| formula | space group | theory | remark | result |
|---|---|---|---|---|
| a-AlLaON (22.7 at.% Al, 22.7 at.% La, 27.9 at.% O and 26.8 at.% N) | - | r²SCAN with HSE06's shift | a learned potential made the glass | calculated Tauc gap 3.394 eV; refractive index at 633 nm 2.215 |
| Ca5YMg6 | Immm | r2SCAN | - | interband ε2 (3 eV) 7.3; interband ε2 (5 eV) 2.4 |
| NpI2Cl5 | P-1 | r²SCAN+rVV10 | - | nearest neighbours (Np–Cl) 2.51 Å; nearest neighbours (I–I) 2.69 Å |
| Mo-B-Ta-Co metallic glass (17 at.% B, 17 at.% Ta and 11 at.% Co, balance Mo) | - | r2SCAN | a learned potential made the glass | harmonic heat capacity (100 K) 0.145 J/(g K); harmonic heat capacity (150 K) 0.190 J/(g K); harmonic heat capacity (200 K) 0.214 J/(g K); harmonic heat capacity (250 K) 0.230 J/(g K); harmonic heat capacity (300 K) 0.240 J/(g K); harmonic heat capacity (400 K) 0.251 J/(g K) |